Li2Mg2RuPdSn2 in P-4m2 by r2SCAN -> field gradient Vzz (Sn) -7.27 ×10²¹ V/m², field gradient's asymmetry (Sn) 0.78
TiBaP2 in R-3m, No. 166 by r2SCAN -> volume 22.8 Å³/atom
silver tetracyanoborate (AgBC4N4) in P-43m, No. 215 by r2SCAN -> field gradient Vzz (Ag) 0.00 ×10²¹ V/m², field gradient Vzz (B) 0.00 ×10²¹ V/m², field gradient Vzz (C) -4.57 ×10²¹ V/m², field gradient's asymmetry (C) 0.00, field gradient Vzz (N) -7.33 ×10²¹ V/m², field gradient's asymmetry (N) 0.00
SrHf5N7 in Cmcm by r2SCAN -> net magnetic moment 0.00 μB/atom
skutterudite iridium triphosphide, (110) slab, top layer 2 P, then Ir2P2, from the bulk band edges by HSE06 -> surface electron affinity 4.08 eV
MnAs3 in Pnma by r²SCAN + SOC -> magnetic anisotropy constant 0.48 MJ/m³, magnetic anisotropy field 2.4 T, magnetic hardness parameter 1.54, bound on the energy product 51 kJ/m³, spin magnetisation 0.51 T
lanthanum magnesium pentaborate (LaMgB5O10) in P21/c, No. 14 by r2SCAN -> electron mass (along b) 24 m_e
YBiCoO6 in P-1 by r²SCAN+U+rVV10 -> largest atomic moment 0.57 μB, magnetisation 0.00 T, lead of parallel spins over the best other order -6 meV per magnetic atom
V3WRe5Al in I4/mmm, (101) surface by r2SCAN -> surface energy 3.53 J/m2
AgVTi in I4/mmm, No. 139 by r2SCAN -> quadrupole coupling size (V) 4.92 MHz, highest NQR line (V) 1.05 MHz, field gradient Vzz (Ag) -3.16 ×10²¹ V/m², field gradient's asymmetry (Ag) 0.00
gallium(III) sulfide (Ga2S3) in Cmc21, No. 36, at T = 300 K by r²SCAN+rVV10 -> cubic forces at classical thermal displacements percent of harmonic 16, four phonon percent of heat carrying phonons scattering 6, tunnelling percent of conductivity 5
VInF3 in C2/m, No. 12 by r²SCAN+U+rVV10 -> mean Bader basin volume (In) 29.8 Å³, mean Bader basin volume (V) 9.9 Å³, mean Bader basin volume (F) 14.4 Å³
zinc sulfide (ZnS) in P42/mnm, No. 136 by PBEsol (remark: doubtful) -> lattice thermal conductivity along the c axis at 300 K 20.37 W/(m K); vs lab value: ZnS (cubic, F-43m): thermal conductivity = 0.27 W/(cm K), or 27 W/(m K) (300 K)
SrNiC2O6 in R-3, No. 148 by r²SCAN+U -> mean Bader basin volume (Sr) 16.8 Å³, mean Bader basin volume (Ni) 8.9 Å³, mean Bader basin volume (C) 3.2 Å³, mean Bader basin volume (O) 13.6 Å³
Al4Ir5Ge in P4/mmm, No. 123, +2% strain along [110], no Poisson relaxation by HISS -> calculated band gap 0.00 eV
AuYTe2 in Ima2, No. 46 by r²SCAN+rVV10 shifted to the HSE06 gap -> calculated onset above band gap 0.41 eV, onset of direct absorption at 10 per μm 1.10 eV, direct absorption at 589 nm 46 per μm, efficiency of an ideal solar cell 0.5 μm thick by direct absorption 10.9 %